hexagonal lithium niobium telluride LiNbTe₂ [P6₃/mmc, no. 194] by PBEsol => cell volume V 176.1 Å³, number of formula units Z 2
NaAgHfF6 [P-31c] by r²SCAN => cell volume V (18 atoms) 277.0 Å³, volume per atom 15.39 Å³
trigonal chromium rhodium carbide Cr₂Rh₄C [P3̄m1, no. 164] by r²SCAN => cell volume V 83.93 Å³, number of atoms in the cell 7, volume per atom 11.99 Å³
orthorhombic intermetallic Hf₂PtPd [Amm2, no. 38] by BEEF-vdW => cell volume V 151.6 Å³, number of formula units Z 2
In2Al5PAs6 [Cm] by PBE => cell volume V 690.7 Å³, number of atoms in the cell 28
monoclinic copper cadmium indium selenide Cu₂CdIn₂Se₅ [Cm, no. 8] by SG4 => cell volume V (20 atoms) 497.4 Å³, volume per atom 24.87 Å³
cotunnite strontium fluoride by r2SCAN0 => cell volume V (Z = 4) 173.9 Å³, volume per atom 14.49 Å³
monoclinic magnesium zinc sulfide MgZn₅S₆ [Cm, no. 8] by PBE => cell volume V 496.1 Å³, number of formula units Z 2, volume per atom 20.67 Å³
ScPt2Ga7 [I4/mmm] by r²SCAN => cell volume V 345.8 Å³, number of formula units Z 2, volume per atom 17.29 Å³
AcLuO3 [Cm] by r²SCAN (remark: doubtful: the cell's symmetry or starting geometry may have kept it from a lower structure) => cell volume V 155.9 Å³, number of atoms in the cell 10, volume per atom 15.59 Å³
cubic intermetallic Cr₃In [Pm3̄n, no. 223] by LAK => cell volume V (Z = 2) 112.2 Å³
CoPdNi2Si8 [Cm] by r²SCAN => cell volume V 323.2 Å³, number of atoms in the cell 24, volume per atom 13.47 Å³
delta-Pd₂Al₃ [P3̄m1, no. 164] by optB86b-vdW => cell volume V 80.05 Å³, number of atoms in the cell 5, volume per atom 16.01 Å³
monoclinic AlTeS [P2₁/c, no. 14] by PBEsol => cell volume V 272.7 Å³, number of formula units Z 4
Rb2K2Zn2SiGe [Amm2] by vdW-DF2 => cell volume V 565.8 Å³, number of formula units Z 2
tetragonal intermetallic W₃Cu₂ [I4/mmm, no. 139] by mBEEF => cell volume V 139.8 Å³, number of atoms in the cell 10, volume per atom 13.98 Å³
tetragonal Ga₂S₂Se [I4₁md, no. 109] by vdW-DF3-opt2 => cell volume V (Z = 4) 489.1 Å³
zinc-blende GaAs [F-43m] by PET-OMATPES (a learned potential that was trained on r2SCAN), at its own relaxed structure and not DFT's => cell volume V (8 atoms) 182.2 Å³, volume per atom 22.78 Å³
HfNTe [R-3m] by r²SCAN => cell volume V (hexagonal axes, Z = 6) 376.6 Å³
orthorhombic AlGeTe₃ [Cmc2₁, no. 36] by r2SCAN+rVV10 => cell volume V (Z = 4) 603.2 Å³
rhombohedral actinium gallium nitride AcGaN [R3̄m, no. 166] by r²SCAN => cell volume V (hexagonal axes, 18 atoms) 380.5 Å³
AlH3 [R-3c] by MACE-MPA-0 (a learned potential that was trained on PBE), at its own relaxed structure and not DFT's => cell volume V (hexagonal axes) 214.6 Å³, number of atoms in the cell 24
Pb2CuTlO5 [P4/mmm] by PBE => cell volume V (Z = 1) 129.6 Å³
rhombohedral zirconium titanium nitride ZrTiN₂ [R3̄m, no. 166] by PBEsol => cell volume V (hexagonal axes) 127.0 Å³, number of formula units Z 3, volume per atom 10.59 Å³